DFT results

We ran r2SCAN on chalcopyrite zinc silicon arsenide and found that its E_rel (α-NaFeO2 type) is 371 meV atom⁻¹.